When columbite-type CdV$_{2}$O$_{6}$ is calculated with DFT (r2SCAN), the average Bader volume per Cd atom is 13.5 Å³, the average Bader volume per V atom is 6.5 Å³ and the average Bader volume per O atom is 12.2 Å³.
We ran DFT (r2SCAN) on BiCoS2 (R-3m) and found that its average Bader volume per Bi atom is 29.3 Å³, its average Bader volume per Co atom is 9.2 Å³ and its average Bader volume per S atom is 20.4 Å³.
When CaTi(BO$_{3}$)$_{2}$ (R-3, No. 148) is calculated with DFT (r2SCAN), the average Bader volume per Ca atom is 11.9 Å³, the average Bader volume per Ti atom is 6.8 Å³, the average Bader volume per B atom is 1.5 Å³ and the average Bader volume per O atom is 13.8 Å³.
We ran r²SCAN+rVV10 on C$_{17}$H$_{10}$F$_{5}$FeNO (P2$_{1}$, No. 4) and found that its average Bader volume per N atom is 14.5 Å³, its average Bader volume per H atom is 5.9 Å³, its average Bader volume per Fe atom is 10.3 Å³, its average Bader volume per C atom is 9.4 Å³, its average Bader volume per O atom is 17.1 Å³ and its average Bader volume per F atom is 15.0 Å³.
We ran r²SCAN+rVV10 on Th(NO$_{3}$)$_{2}$(OH)$_{2}$·2H$_{2}$O (C2/c, No. 15) and found that its average Bader volume per Th atom is 17.1 Å³, its average Bader volume per N atom is 5.4 Å³, its average Bader volume per H atom is 1.7 Å³ and its average Bader volume per O atom is 14.0 Å³.
When La$_{2}$PdAu (P2$_{1}$/m, No. 11) is calculated with DFT (r2SCAN), the average Bader volume per La atom is 23.6 Å³, the average Bader volume per Pd atom is 28.5 Å³ and the average Bader volume per Au atom is 31.1 Å³.
We ran r²SCAN+rVV10 on Ac$_{2}$GeTe (R-3m, No. 166) and found that its average Bader volume per Ac atom is 28.5 Å³, its average Bader volume per Ge atom is 41.5 Å³ and its average Bader volume per Te atom is 47.4 Å³.
When MgZr2Ru5Si2 (P4/mbm) is calculated with DFT (r2SCAN), the average Bader volume per Mg atom is 5.2 Å³, the average Bader volume per Zr atom is 13.3 Å³, the average Bader volume per Ru atom is 20.4 Å³ and the average Bader volume per Si atom is 9.5 Å³.
We ran r²SCAN+rVV10 on SiSe (Cmc2$_{1}$, No. 36) and found that its average Bader volume per Si atom is 14.4 Å³ and its average Bader volume per Se atom is 34.3 Å³.
When LaY4Au5 (P4/mmm) is calculated with DFT (r2SCAN), the average Bader volume per La atom is 23.0 Å³, the average Bader volume per Y atom is 15.6 Å³ and the average Bader volume per Au atom is 30.4 Å³.
When Ta$_{6}$WFe (I4/mmm, No. 139) is calculated with DFT (r2SCAN), the average Bader volume per Ta atom is 16.8 Å³, the average Bader volume per W atom is 19.5 Å³ and the average Bader volume per Fe atom is 14.5 Å³.
When Pd$_{15}$AuBi$_{4}$ (P4/mmm, No. 123) is calculated with DFT (r2SCAN), the average Bader volume per Pd atom is 16.4 Å³, the average Bader volume per Au atom is 17.9 Å³ and the average Bader volume per Bi atom is 18.6 Å³.
We ran DFT (r2SCAN) on Na2AcIrO6 (P21/c) and found that its average Bader volume per Na atom is 8.4 Å³, its average Bader volume per Ac atom is 22.3 Å³, its average Bader volume per Ir atom is 10.1 Å³ and its average Bader volume per O atom is 14.9 Å³.
We ran DFT (r2SCAN) on SrRu2O6 (P-31m) and found that its average Bader volume per Sr atom is 17.6 Å³, its average Bader volume per Ru atom is 10.0 Å³ and its average Bader volume per O atom is 14.4 Å³.
When C8H12BGaIN4S2 (C2/m) is calculated with r²SCAN+rVV10, the average Bader volume per I atom is 52.3 Å³.
When Cs$_{2}$CeIn$_{2}$As$_{4}$ (C2/m, No. 12) is calculated with r²SCAN+rVV10, the average Bader volume per Cs atom is 38.7 Å³, the average Bader volume per Ce atom is 20.8 Å³, the average Bader volume per In atom is 21.8 Å³ and the average Bader volume per As atom is 36.0 Å³.
When Sc$_{3}$Pt$_{4}$Ga$_{4}$ (Immm, No. 71) is calculated with DFT (r2SCAN), the average Bader volume per Sc atom is 11.0 Å³, the average Bader volume per Pt atom is 25.4 Å³ and the average Bader volume per Ga atom is 14.5 Å³.
We ran DFT (r2SCAN) on Ni$_{4}$CuSi (C2/m, No. 12) and found that its average Bader volume per Ni atom is 10.8 Å³, its average Bader volume per Cu atom is 10.7 Å³ and its average Bader volume per Si atom is 10.0 Å³.
We ran r²SCAN+U+rVV10 on LiMnBr$_{4}$ (P2/m, No. 10) and found that its average Bader volume per Li atom is 3.6 Å³, its average Bader volume per Mn atom is 10.8 Å³ and its average Bader volume per Br atom is 34.0 Å³.
We ran r²SCAN+rVV10 on LiTl2ScBr6 (P21/c) and found that its average Bader volume per Li atom is 3.9 Å³, its average Bader volume per Tl atom is 31.0 Å³, its average Bader volume per Sc atom is 10.3 Å³ and its average Bader volume per Br atom is 35.3 Å³.
We ran DFT (r2SCAN) on TlMnSeF$_{2}$ (P4/mmm, No. 123) and found that its average Bader volume per Tl atom is 25.6 Å³, its average Bader volume per Mn atom is 10.2 Å³, its average Bader volume per Se atom is 26.6 Å³ and its average Bader volume per F atom is 15.0 Å³.
We ran DFT (r2SCAN) on TbMn$_{6}$Sn$_{6}$ (P6/mmm, No. 191) and found that its average Bader volume per Tb atom is 18.2 Å³, its average Bader volume per Mn atom is 14.4 Å³ and its average Bader volume per Sn atom is 25.2 Å³.
When Y$_{2}$MgIn (P4/mmm, No. 123) is calculated with DFT (r2SCAN), the average Bader volume per Y atom is 20.6 Å³, the average Bader volume per Mg atom is 27.3 Å³ and the average Bader volume per In atom is 38.9 Å³.
We ran r²SCAN+rVV10 on C$_{16}$H$_{28}$Cu$_{4}$I$_{4}$N$_{4}$O$_{2}$S$_{2}$ (P-1, No. 2) and found that its average Bader volume per I atom is 46.7 Å³.